Simulation summary

[MACE-MPA-0 (machine-learned potential)] La₂FeCoSn₂N₂ (P4̄m2): unit-cell volume (Z = 1) = 143.7 Å³, volume per atom = 17.96 Å³
[PBE+D3(BJ)] TaW₃S₆Te₂ (P6̄m2): unit-cell volume = 231.0 Å³, number of atoms in the cell = 12
[PET-MAD-S 1.6 (machine-learned potential)] SiGe (Pmma): unit-cell volume (8 atoms) = 171.5 Å³
[r²SCAN] Mn9Co8ZnAl18 (C2/m): unit-cell volume = 907.2 Å³, number of atoms in the cell = 72
[GGA-PBEsol] Sc3GeS2 (P6322): unit-cell volume = 441.8 Å³, number of atoms in the cell = 24
[WC] In₃NAs₂ (Imm2): unit-cell volume (12 atoms) = 283.8 Å³, volume per atom = 23.65 Å³
[HSE] Ca₂MgTe₃ (Immm): unit-cell volume (12 atoms) = 364.5 Å³
[DFT-LDA] KSc₉Mg₉B₃₀ (P31m): unit-cell volume = 587.0 Å³, number of atoms in the cell = 49
[r²SCAN] TiW₇ (P4/mmm): unit-cell volume (8 atoms) = 126.6 Å³
[r²SCAN+rVV10] Cu₃(TeO₃)₂Br₂ (C2/m): unit-cell volume = 449.5 Å³, number of formula units Z = 2
[r²SCAN] Au₂Ag₂Sn (C2/c): unit-cell volume (Z = 4) = 371.5 Å³, volume per atom = 18.57 Å³
[AM05] NaCl-type stannous sulfide: unit-cell volume (8 atoms) = 189.7 Å³, volume per atom = 23.71 Å³
[r²SCAN] Be₂Sc₂Al₄O₁₁ (C2/c): unit-cell volume (Z = 4) = 697.7 Å³, volume per atom = 9.180 Å³
[r²SCANh+SOC] In₄PAsSb₂ (R3m): unit-cell volume (hexagonal axes, 24 atoms) = 737.9 Å³, volume per atom = 30.75 Å³
[r²SCAN] Mn2InC (P63/mmc): unit-cell volume (Z = 2) = 103.0 Å³
[GGA-PBEsol] SrPt₃P (I4mm): unit-cell volume (10 atoms) = 178.5 Å³, volume per atom = 17.85 Å³